{"compound": "CaZnOS", "space_group": "Cmc2₁, no. 36", "method": "r2SCAN", "CV,m at 50 K [J/(mol K)]": 16.8, "CV,m at 100 K [J/(mol K)]": 44.8, "CV,m at 200 K [J/(mol K)]": 74.8, "CV,m at 298 K [J/(mol K)]": 86.4, "CV,m at 600 K [J/(mol K)]": 96.0, "CV,m at 1000 K [J/(mol K)]": 98.4}
{"compound": "D019 Mn3Ga", "space_group": "P63/mmc", "method": "r2SCAN", "CV,m at 50 K [J/(mol K)]": 24.0, "CV,m at 100 K [J/(mol K)]": 63.2, "CV,m at 200 K [J/(mol K)]": 88.0, "CV,m at 298 K [J/(mol K)]": 94.4, "CV,m at 600 K [J/(mol K)]": 98.4, "CV,m at 1000 K [J/(mol K)]": 99.2}
{"compound": "Na₂MnSiO₄", "space_group": "Pc, no. 7", "method": "r2SCAN+U", "CV,m at 50 K [J/(mol K)]": 24.8, "CV,m at 100 K [J/(mol K)]": 67.2, "CV,m at 200 K [J/(mol K)]": 120.8, "CV,m at 298 K [J/(mol K)]": 148.8, "CV,m at 600 K [J/(mol K)]": 181.6, "CV,m at 1000 K [J/(mol K)]": 192.8}
{"compound": "Mg₂C₃", "space_group": "C2/m, no. 12", "method": "r2SCAN", "CV,m at 50 K [J/(mol K)]": 5.0, "CV,m at 100 K [J/(mol K)]": 28.0, "CV,m at 200 K [J/(mol K)]": 66.5, "CV,m at 298 K [J/(mol K)]": 85.5, "CV,m at 600 K [J/(mol K)]": 107.5, "CV,m at 1000 K [J/(mol K)]": 117.0}
{"compound": "RhF₄", "space_group": "Fdd2, no. 43", "method": "r2SCAN", "CV,m at 50 K [J/(mol K)]": 18.5, "CV,m at 100 K [J/(mol K)]": 47.0, "CV,m at 200 K [J/(mol K)]": 82.0, "CV,m at 298 K [J/(mol K)]": 99.5, "CV,m at 600 K [J/(mol K)]": 117.0, "CV,m at 1000 K [J/(mol K)]": 122.0}
{"compound": "BaNdCuO2(BO3)", "space_group": "P4bm", "method": "r2SCAN", "CV,m at 50 K [J/(mol K)]": 34.2, "CV,m at 100 K [J/(mol K)]": 84.6, "CV,m at 200 K [J/(mol K)]": 141.3, "CV,m at 298 K [J/(mol K)]": 169.2, "CV,m at 600 K [J/(mol K)]": 203.4, "CV,m at 1000 K [J/(mol K)]": 216.0}
{"compound": "YCuMnTe₃", "space_group": "Cmcm, no. 63", "method": "r2SCAN+rVV10", "CV,m at 50 K [J/(mol K)]": 70.2, "CV,m at 100 K [J/(mol K)]": 117.6, "CV,m at 200 K [J/(mol K)]": 140.4, "CV,m at 298 K [J/(mol K)]": 145.2, "CV,m at 600 K [J/(mol K)]": 148.8, "CV,m at 1000 K [J/(mol K)]": 149.4}
{"compound": "Ba3Sn2O7", "space_group": "I4/mmm", "method": "r2SCAN", "CV,m at 50 K [J/(mol K)]": 56, "CV,m at 100 K [J/(mol K)]": 133, "CV,m at 200 K [J/(mol K)]": 216, "CV,m at 298 K [J/(mol K)]": 251, "CV,m at 600 K [J/(mol K)]": 284, "CV,m at 1000 K [J/(mol K)]": 294}
{"compound": "Ba3Rh(CN)3", "space_group": "P63/m", "method": "r2SCAN", "CV,m at 50 K [J/(mol K)]": 70, "CV,m at 100 K [J/(mol K)]": 119, "CV,m at 200 K [J/(mol K)]": 168, "CV,m at 298 K [J/(mol K)]": 193, "CV,m at 600 K [J/(mol K)]": 222, "CV,m at 1000 K [J/(mol K)]": 236}
{"compound": "Ba₂SiS₄", "space_group": "Pnma, no. 62", "method": "r2SCAN+rVV10", "CV,m at 50 K [J/(mol K)]": 59.5, "CV,m at 100 K [J/(mol K)]": 103.6, "CV,m at 200 K [J/(mol K)]": 140.7, "CV,m at 298 K [J/(mol K)]": 156.1, "CV,m at 600 K [J/(mol K)]": 169.4, "CV,m at 1000 K [J/(mol K)]": 172.9}
{"compound": "Zn(AsF₆)F", "space_group": "Imma, no. 74", "method": "r2SCAN", "CV,m at 50 K [J/(mol K)]": 45.0, "CV,m at 100 K [J/(mol K)]": 86.4, "CV,m at 200 K [J/(mol K)]": 144.9, "CV,m at 298 K [J/(mol K)]": 176.4, "CV,m at 600 K [J/(mol K)]": 209.7, "CV,m at 1000 K [J/(mol K)]": 218.7}
{"compound": "Sb₈Se₃S₉", "space_group": "P1̄, no. 2", "method": "r2SCAN+rVV10", "CV,m at 50 K [J/(mol K)]": 182, "CV,m at 100 K [J/(mol K)]": 332, "CV,m at 200 K [J/(mol K)]": 440, "CV,m at 298 K [J/(mol K)]": 470, "CV,m at 600 K [J/(mol K)]": 492, "CV,m at 1000 K [J/(mol K)]": 496}
{"compound": "CaPd₃In₂", "space_group": "P6₃/mmc, no. 194", "method": "r2SCAN", "CV,m at 50 K [J/(mol K)]": 63.6, "CV,m at 100 K [J/(mol K)]": 114.0, "CV,m at 200 K [J/(mol K)]": 139.2, "CV,m at 298 K [J/(mol K)]": 144.6, "CV,m at 600 K [J/(mol K)]": 148.2, "CV,m at 1000 K [J/(mol K)]": 149.4}
{"compound": "K₂Zr(NH₂)₆", "space_group": "R3̄c, no. 167", "method": "r2SCAN", "CV,m at 50 K [J/(mol K)]": 67, "CV,m at 100 K [J/(mol K)]": 128, "CV,m at 200 K [J/(mol K)]": 218, "CV,m at 298 K [J/(mol K)]": 279, "CV,m at 600 K [J/(mol K)]": 363, "CV,m at 1000 K [J/(mol K)]": 414}
{"compound": "Sc₂CrIr₅B₂", "space_group": "P4/mbm, no. 127", "method": "r2SCAN", "CV,m at 50 K [J/(mol K)]": 53, "CV,m at 100 K [J/(mol K)]": 126, "CV,m at 200 K [J/(mol K)]": 192, "CV,m at 298 K [J/(mol K)]": 218, "CV,m at 600 K [J/(mol K)]": 240, "CV,m at 1000 K [J/(mol K)]": 246}
{"compound": "AuAlSe₂", "space_group": "Ibam, no. 72", "method": "r2SCAN+rVV10", "CV,m at 50 K [J/(mol K)]": 38.4, "CV,m at 100 K [J/(mol K)]": 62.4, "CV,m at 200 K [J/(mol K)]": 84.8, "CV,m at 298 K [J/(mol K)]": 92.0, "CV,m at 600 K [J/(mol K)]": 97.6, "CV,m at 1000 K [J/(mol K)]": 99.2}
{"compound": "CsICl₂", "space_group": "R3̄m, no. 166", "method": "r2SCAN+rVV10", "CV,m at 50 K [J/(mol K)]": 56.8, "CV,m at 100 K [J/(mol K)]": 80.4, "CV,m at 200 K [J/(mol K)]": 93.6, "CV,m at 298 K [J/(mol K)]": 96.8, "CV,m at 600 K [J/(mol K)]": 98.8, "CV,m at 1000 K [J/(mol K)]": 99.6}
{"compound": "SmCdGa", "space_group": "P6̄2m, no. 189", "method": "r2SCAN", "CV,m at 50 K [J/(mol K)]": 34.5, "CV,m at 100 K [J/(mol K)]": 59.4, "CV,m at 200 K [J/(mol K)]": 70.5, "CV,m at 298 K [J/(mol K)]": 72.9, "CV,m at 600 K [J/(mol K)]": 74.4, "CV,m at 1000 K [J/(mol K)]": 74.7}
{"compound": "Na3Fe2S4", "space_group": "Pnma", "method": "r2SCAN", "CV,m at 50 K [J/(mol K)]": 58.5, "CV,m at 100 K [J/(mol K)]": 129.6, "CV,m at 200 K [J/(mol K)]": 189.0, "CV,m at 298 K [J/(mol K)]": 207.0, "CV,m at 600 K [J/(mol K)]": 219.6, "CV,m at 1000 K [J/(mol K)]": 223.2}
{"compound": "TlAlSe₂", "space_group": "I4/mcm, no. 140", "method": "r2SCAN+rVV10", "CV,m at 50 K [J/(mol K)]": 45.6, "CV,m at 100 K [J/(mol K)]": 68.0, "CV,m at 200 K [J/(mol K)]": 86.8, "CV,m at 298 K [J/(mol K)]": 93.2, "CV,m at 600 K [J/(mol K)]": 98.0, "CV,m at 1000 K [J/(mol K)]": 99.2}
{"compound": "Cd₃BeS₄", "space_group": "I4̄2m, no. 121", "method": "r2SCAN", "CV,m at 50 K [J/(mol K)]": 55.2, "CV,m at 100 K [J/(mol K)]": 102.4, "CV,m at 200 K [J/(mol K)]": 156.8, "CV,m at 298 K [J/(mol K)]": 176.8, "CV,m at 600 K [J/(mol K)]": 193.6, "CV,m at 1000 K [J/(mol K)]": 197.6}
{"compound": "Co3In2S2", "space_group": "R-3m", "method": "r2SCAN", "CV,m at 50 K [J/(mol K)]": 43.4, "CV,m at 100 K [J/(mol K)]": 94.5, "CV,m at 200 K [J/(mol K)]": 142.1, "CV,m at 298 K [J/(mol K)]": 158.2, "CV,m at 600 K [J/(mol K)]": 170.1, "CV,m at 1000 K [J/(mol K)]": 172.9}
{"compound": "ZnAl2Se3S", "space_group": "P1", "method": "r2SCAN", "CV,m at 50 K [J/(mol K)]": 45.5, "CV,m at 100 K [J/(mol K)]": 93.1, "CV,m at 200 K [J/(mol K)]": 140.0, "CV,m at 298 K [J/(mol K)]": 156.8, "CV,m at 600 K [J/(mol K)]": 169.4, "CV,m at 1000 K [J/(mol K)]": 172.9}
{"compound": "YPt4In4", "space_group": "P63/mmc", "method": "r2SCAN", "CV,m at 50 K [J/(mol K)]": 107.1, "CV,m at 100 K [J/(mol K)]": 178.2, "CV,m at 200 K [J/(mol K)]": 210.6, "CV,m at 298 K [J/(mol K)]": 218.7, "CV,m at 600 K [J/(mol K)]": 223.2, "CV,m at 1000 K [J/(mol K)]": 224.1}